Calculated properties

Task: estimate the r2SCAN with HSE06 band edges result for H_i in Y4C7 (#14).
Answer: (+1/0) level relative to the valence band maximum 0.30 eV and (+1/0) level's depth below the conduction band minimum 0.00 eV

Q: What does HSE06 hybrid DFT give for Si on B's site in Ca5(BO3)3F (Cm) (site 4b at 0.42 0.3 0.05)?
A: The (+1/-1) level relative to the valence band maximum is 4.82 eV and the (+1/-1) level's depth below the conduction band minimum is 1.22 eV.

Q: What does r2SCAN with HSE06 band edges give for P vacancy in chalcopyrite ZnSiP2 (I-42d)?
A: The (+1/0) level relative to the valence band maximum is 0.97 eV, the (+1/0) level's depth below the conduction band minimum is 1.02 eV, the (0/-1) level relative to the valence band maximum is 1.28 eV and the (0/-1) level's depth below the conduction band minimum is 0.71 eV.

Q: What does HSE06 hybrid DFT give for Mo on W's site next to N on Se's site in 2H-WSe2 (P63/mmc) (remark: at or just beyond a band edge in HSE06)?
A: The (+1/0) level relative to the valence band maximum is -0.06 eV and the (+1/0) level's depth below the conduction band minimum is 1.51 eV.

Task: estimate the r2SCAN+rVV10 with HSE06 band edges result for Cr_Sn in BaAu2SnS4 (#20) (remark: further charges may be stable).
Answer: (0/-1) level relative to the valence band maximum 0.79 eV and (0/-1) level's depth below the conduction band minimum 0.69 eV

Q: What does DD-RSH-CAM give for Se on Sn's site in Al4SnSe7 (Pc) (remark: further charges may be stable)?
A: The (-2/-4) level relative to the valence band maximum is 2.87 eV and the (-2/-4) level's depth below the conduction band minimum is 0.78 eV.

Task: estimate the r2SCAN+rVV10 with HSE06 band edges result for Al_Hf in hafnium(IV) sulfide (#194).
Answer: (0/-1) level relative to the valence band maximum 0.41 eV and (0/-1) level's depth below the conduction band minimum 1.47 eV

Q: What does DD-RSH-CAM give for O vacancy in PrOBr (P4/nmm) (remark: further charges may be stable; 4f levels left out)?
A: The (+2/+1) level relative to the valence band maximum is 3.11 eV, the (+2/+1) level's depth below the conduction band minimum is 3.31 eV, the (+1/0) level relative to the valence band maximum is 4.05 eV and the (+1/0) level's depth below the conduction band minimum is 2.37 eV.

Q: What does r2SCAN with HSE06 band edges give for interstitial Li in YF3 (P63/m) (remark: further charges may be stable)?
A: The (+1/0) level relative to the valence band maximum is 8.78 eV and the (+1/0) level's depth below the conduction band minimum is 1.65 eV.

Task: estimate the r2SCAN with HSE06 band edges result for Li on Mg's site in Sr2MgH6 (P-3m1).
Answer: (+1/-1) level relative to the valence band maximum 1.46 eV and (+1/-1) level's depth below the conduction band minimum 2.26 eV

Task: estimate the DD-RSH-CAM result for H_i in Ga2GeSe (#122).
Answer: (+1/-1) level relative to the valence band maximum 1.06 eV and (+1/-1) level's depth below the conduction band minimum 0.28 eV

Q: What does r2SCAN meta-GGA give for O_N-H_i in beta-trisilicon tetranitride (remark: the host may rearrange around O_N–H_i(0))?
A: The (+2/0) level relative to the valence band maximum is 0.91 eV and the (0/-2) level relative to the valence band maximum is 4.71 eV.

Task: estimate the PBE0 result for La_Hf-Li_i in m-hafnium(IV) oxide (remark: some electrons of La_Hf–Li_i(-1) may be the host's own).
Answer: (0/-1) level relative to the valence band maximum 6.00 eV

Q: What does r2SCAN with HSE06 band edges give for Mo_Al in orthorhombic aluminium molybdate?
A: The (+3/+2) level relative to the valence band maximum is 1.23 eV, the (+3/+2) level's depth below the conduction band minimum is 4.05 eV, the (+2/+1) level relative to the valence band maximum is 2.10 eV, the (+2/+1) level's depth below the conduction band minimum is 3.18 eV, the (+1/0) level relative to the valence band maximum is 2.92 eV and the (+1/0) level's depth below the conduction band minimum is 2.36 eV.

Task: estimate the DD-RSH-CAM result for V_Hg in Mg2HgCdS4 (#121) (remark: further charges may be stable).
Answer: (+4/+2) level relative to the valence band maximum 0.66 eV, (+4/+2) level's depth below the conduction band minimum 2.61 eV, (+2/0) level relative to the valence band maximum 1.37 eV, (+2/0) level's depth below the conduction band minimum 1.90 eV, (0/-2) level relative to the valence band maximum 1.67 eV and (0/-2) level's depth below the conduction band minimum 1.61 eV

Q: What does r2SCAN meta-GGA give for Sn_Si-Zn_Si in c-elemental silicon?
A: The (0/-1) level relative to the valence band maximum is 0.27 eV and the (-1/-2) level relative to the valence band maximum is 0.72 eV.

Task: estimate the HSE06 hybrid DFT result for In on Cd's site in MgCdO2 (Cm) (site 2a at 0.51 0 0.51).
Answer: (+1/0) level relative to the valence band maximum 2.36 eV and (+1/0) level's depth below the conduction band minimum 0.06 eV

Task: estimate the HSE06 hybrid DFT result for S_i in AcBi3S6 (#11) (remark: further charges may be stable).
Answer: (+4/+2) level relative to the valence band maximum 0.34 eV, (+4/+2) level's depth below the conduction band minimum 1.70 eV, (+2/0) level relative to the valence band maximum 0.89 eV, (+2/0) level's depth below the conduction band minimum 1.15 eV, (0/-2) level relative to the valence band maximum 1.63 eV and (0/-2) level's depth below the conduction band minimum 0.41 eV

Task: estimate the DD-RSH-CAM result for interstitial H in Pt2SnS6 (C2/m).
Answer: (+1/0) level relative to the valence band maximum 1.20 eV, (+1/0) level's depth below the conduction band minimum 0.80 eV, (0/-1) level relative to the valence band maximum 1.33 eV and (0/-1) level's depth below the conduction band minimum 0.67 eV

Q: What does HSE06 hybrid DFT give for Co_i in amorphous aluminum-oxygen (40 at.% Al and 60 at.% O) (site-averaged) (remark: this method failed its lab check; a learned potential made the glass)?
A: The (+2/+1) level relative to the valence band maximum is 2.99 eV, the (+2/+1) level's depth below the conduction band minimum is 2.47 eV, the (+1/0) level relative to the valence band maximum is 4.57 eV and the (+1/0) level's depth below the conduction band minimum is 0.89 eV.

Task: estimate the r2SCAN+rVV10 with HSE06 band edges result for V_O in antimony orthophosphate (#11) (Wyckoff 4f, x = 0.18, y = 0.57, z = 0.23) (remark: further charges may be stable).
Answer: (+2/0) level relative to the valence band maximum 2.27 eV and (+2/0) level's depth below the conduction band minimum 3.19 eV

Q: What does PBE0 give for Mo_In-Zn_In in cubic diindium trioxide (remark: at or just beyond a band edge in HSE06)?
A: The (+1/0) level relative to the valence band maximum is 3.14 eV and the (+1/0) level's depth below the conduction band minimum is 0.17 eV.

Task: estimate the HSE06 hybrid DFT result for C_Sb in chalcopyrite MgGeSb2.
Answer: (0/-1) level relative to the valence band maximum 0.02 eV and (0/-1) level's depth below the conduction band minimum 0.98 eV

Task: estimate the r2SCAN with HSE06 band edges result for O_i in Bi7Nb3O18 (#1) (remark: further charges may be stable).
Answer: (0/-2) level relative to the valence band maximum 0.90 eV and (0/-2) level's depth below the conduction band minimum 2.36 eV

Q: What does r2SCAN with HSE06 band edges give for Ti_Ta in orthorhombic lanthanum orthotantalate (remark: further charges may be stable; The perfect crystal gains by a distortion that a defect or a carrier set off in another calculation, so it is probably unstable at 0 K, and these numbers are for the undistorted form)?
A: The (+3/+1) level relative to the valence band maximum is 0.93 eV, the (+3/+1) level's depth below the conduction band minimum is 3.98 eV, the (+1/-1) level relative to the valence band maximum is 1.25 eV and the (+1/-1) level's depth below the conduction band minimum is 3.67 eV.

Q: What does HSE06 hybrid DFT give for V_Se in ordered ZnSe0.5S0.5 (#160)?
A: The (+2/0) level relative to the valence band maximum is 1.26 eV, the (+2/0) level's depth below the conduction band minimum is 1.36 eV, the (0/-2) level relative to the valence band maximum is 2.56 eV and the (0/-2) level's depth below the conduction band minimum is 0.06 eV.

Task: estimate the PBE0 result for interstitial F in InGaZnO4 (P2/m) (an ordered alloy) (remark: F_i(+1) can rearrange into a lower defect; F_i can rearrange into a lower defect).
Answer: (+2/+1) level relative to the valence band maximum 0.41 eV and (+1/0) level relative to the valence band maximum 0.80 eV

Q: What does HSE06 hybrid DFT give for Te_Ga in GaTeCl (#58)?
A: The (+1/0) level relative to the valence band maximum is 1.28 eV, the (+1/0) level's depth below the conduction band minimum is 1.75 eV and the (0/-1) level relative to the valence band maximum is 1.80 eV.

Task: estimate the HSE06 hybrid DFT result for S_Cd in Cd3SeS2 (#43) (on the 16b lattice site at 0.01, 0.08, 0.5).
Answer: (-1/-2) level relative to the valence band maximum 1.78 eV and (-1/-2) level's depth below the conduction band minimum 0.11 eV

Q: What does r2SCAN with HSE06 band edges give for Si_N in wurtzite aluminium nitride (remark: further charges may be stable)?
A: The (+2/+1) level relative to the valence band maximum is 1.77 eV, the (+2/+1) level's depth below the conduction band minimum is 3.83 eV, the (+1/0) level relative to the valence band maximum is 2.43 eV, the (+1/0) level's depth below the conduction band minimum is 3.17 eV, the (0/-1) level relative to the valence band maximum is 3.07 eV and the (0/-1) level's depth below the conduction band minimum is 2.53 eV.
Measurements on AlN (P63mc) find a defect level below the conduction band of 0.2 eV (for Si, donor, activation energy, approximate) and a defect level below the conduction band of 250 meV (for Si, donor, activation energy).

Q: What does HSE06 hybrid DFT give for Al_i in alpha-strontium monoaluminate?
A: The (+3/+1) level relative to the valence band maximum is 3.92 eV and the (+3/+1) level's depth below the conduction band minimum is 2.03 eV.

Task: estimate the HSE06 hybrid DFT result for F_S in BaTb2S4 (#62) (4c lattice site at (0.48, 0.25, 0.28) in reduced coordinates) (remark: 4f levels left out).
Answer: (+1/0) level relative to the valence band maximum 2.55 eV and (+1/0) level's depth below the conduction band minimum 0.03 eV